{"compound": "silver aluminum sulfide (AgAlS₂)", "space_group": "R3̄m", "method": "HSE06", "ρ_calc [g/cc]": 4.189, "mean NN distance [Å]": 2.374, "a-axis length [Å]": 3.538, "c lattice constant [Å]": 21.83, "avg. NN distance at the S site (4 neighbors) [Å]": 2.397, "observed": "AgAlS2 (chalcopyrite, I-42d): density = 3.93 g/cm³ (298 K)"}
{"compound": "strontium bismuth uranium oxide SrBiUO₂", "space_group": "I4mm", "method": "r²SCAN", "saturation magnetization [T]": 0.20, "spin polarization ratio at the Fermi level [%]": 52}
{"compound": "BaV3O8", "space_group": "P21/m", "method": "Boltzmann equation in r²SCAN+U", "remark": "without scattering by spins", "lattice thermal conductivity anisotropy κ_max/κ_min at room temperature (r2SCAN+U, BTE)": 2.27, "minimum over directions of the lattice thermal conductivity κ_l at room temperature from Boltzmann transport using r2SCAN with a Hubbard U correction [W m⁻¹ K⁻¹]": 0.87, "mean phonon thermal conductivity κ_ph at room temperature calculated using r2SCAN with a Hubbard U correction [W m⁻¹ K⁻¹]": 1.38}
{"compound": "FeFr₄SbCl₁₂", "space_group": "P4/mmm", "method": "r²SCAN+U+rVV10", "V/N [Å^3/atom]": 31}
{"compound": "CuGePSe", "space_group": "R3m", "method": "r²SCAN", "solar absorptance of an opaque sample [%]": 66, "light transmittance τ_v of a 10 nm layer [%]": 47, "hyperbolic bandwidth [eV]": 0.00, "interband ε_2 averaged over 800–2500 nm": 7.5}
{"compound": "RbAuPo", "space_group": "Pmma", "method": "r²SCAN shifted to the HSE06 gap+SOC", "calculated E_onset − E_g [eV]": 0.12, "direct absorption edge (α = 10 μm⁻¹) [eV]": 1.76, "ideal solar cell efficiency η (thickness L = 0.5 μm, direct absorption) [%]": 27.8}
{"compound": "strontium calcium arsenide SrCa₈As₆", "space_group": "R3̄", "system": "300 K", "method": "r²SCAN+rVV10", "κ_lat (a axis) [W m⁻¹ K⁻¹]": 2.0, "b-direction phonon thermal conductivity k_ph [W m⁻¹ K⁻¹]": 2.0, "lattice thermal conductivity along the c axis [W m⁻¹ K⁻¹]": 2.2}
{"compound": "MgNiAl₄ intermetallic", "space_group": "Cmcm", "method": "r²SCAN", "Ni 3d electron count per atom (filled states)": 9.0, "centre of gravity of the occupied Ni 3d states with respect to the Fermi energy [eV]": -2.55, "Al 3p electron count per atom (filled states)": 2.4, "centre of gravity of the occupied Al 3p states with respect to the Fermi energy [eV]": -3.77}
{"compound": "barium neptunium zirconium oxide Ba₃NpZr₂O₉", "space_group": "P3̄m1", "method": "r²SCAN+U", "net spin moment [Bohr magnetons per atom]": 0.0}
{"compound": "interface of BiGaO₃ with CaTiO₃ on a (001) SrTiO₃ substrate", "method": "a dielectric-dependent hybrid+SOC", "valence band discontinuity ΔE_v (positive if higher in the first layer) [eV]": 0.910, "calculated energy gap of the first layer [eV]": 3.188, "calculated energy gap of the second layer [eV]": 3.834}
{"compound": "Ti₂Mn₂CSi₂", "space_group": "I4/mmm", "method": "r²SCAN", "remark": "doubtful", "bulk modulus K [GPa]": 148}
{"compound": "carbon monoxide (CO)", "space_group": "Pnma", "system": "external pressure of 0.5 GPa", "method": "DD-r²SCANH", "calculated E_gap [eV]": 11.4}
{"compound": "PbB₅O₇F₃", "space_group": "Cmc2₁", "method": "r²SCAN", "electron–LO-phonon coupling constant α_e": 9.62, "Frohlich coupling strength for holes": 7.54, "effective longitudinal optical phonon frequency [meV]": 51}
{"compound": "RhCu₃ intermetallic", "space_group": "Pmm2", "method": "GGA-PBEsol", "min. optical phonon freq. at Γ (imag. as negative) [cm^-1]": 86.92, "EPC constant λ": 0.259, "mean free path of electrons at room temperature [nm]": 9.422}
{"compound": "ScTi2B2N2", "space_group": "R-3m", "system": "spin-orbit: if heavy", "method": "phonons alone in r²SCAN, at 300 K", "phonon-limited electrical resistivity at room temperature (r2SCAN, including any spin-orbit correction) [μΩ-cm]": 21.47, "conduction-electron mean free path at room temperature calculated with r2SCAN plus any correction for spin-orbit interaction [nm]": 10.3}
{"compound": "VFe₂ intermetallic", "space_group": "I4/mmm", "method": "r²SCAN", "bulk modulus K [GPa]": 158}